DFT results

| Crystal | Space group | Method | Remark | Result |
|---|---|---|---|---|
| CoTi2 | P-3m1 | PET-OMat-S (machine-learned potential) | - | cell volume 44.11 Å³; number of formula units Z 1; volume per atom 14.70 Å³ |
| Rb3Au7 | Cmmm | DFT-r2SCAN | - | cell volume (20 atoms) 550.8 Å³ |
| Y3Rh2Sb3 | R-3m | DFT-r2SCAN | - | cell volume (hexagonal axes, 24 atoms) 572.2 Å³; volume per atom 23.84 Å³ |
| Ba2TiSiO6 | Fm-3m | PW91 | - | cell volume 478.6 Å³; number of formula units Z 4; volume per atom 11.96 Å³ |
| YSi2 | P6/mmm | DFT (LDA) | - | cell volume (3 atoms) 54.46 Å³; volume per atom 18.15 Å³ |
| V2O5 | I4/mmm | DFT-PBEsol | - | cell volume (112 atoms) 1296 Å³ |
| Sr2Ir2In | C2/c | DFT-r2SCAN | - | cell volume 497.4 Å³; number of formula units Z 4 |
| TbNi2Si2 | I4/mmm | DFT-PBEsol | - | cell volume (Z = 2) 144.6 Å³ |
| SrPdFeAs2 | F222 | DFT-PBEsol | - | cell volume (20 atoms) 384.4 Å³ |
| YGaP2 | P-4m2 | AM05 | - | cell volume 101.5 Å³; number of atoms in the cell 4 |
| LaScIr | P4/nmm | PET-MAD-S 1.6 (machine-learned potential) | doubtful: it relaxed to a cell whose proportions differ from the given one's by over 8% | cell volume (Z = 2) 141.8 Å³; volume per atom 23.64 Å³ |
| 6H-perovskite Ba3ZnOs2O9 | - | DFT-r2SCAN | - | cell volume 410.4 Å³; number of formula units Z 2; volume per atom 13.68 Å³ |
| Ag2GeSeS2 | Cmc2_1 | DFT-r2SCAN | - | cell volume (24 atoms) 565.0 Å³; volume per atom 23.54 Å³ |
| HgSiTe2 | I4/mcm | r2SCAN+rVV10 | - | cell volume 502.6 Å³; number of formula units Z 4 |
| Ba(BF4)2 | Pnn2 | DFT-r2SCAN | - | cell volume (22 atoms) 382.8 Å³ |
| Co2HfSnO6 | Pna2_1 | r2SCAN+U+rVV10 | - | cell volume 476.0 Å³; number of atoms in the cell 40 |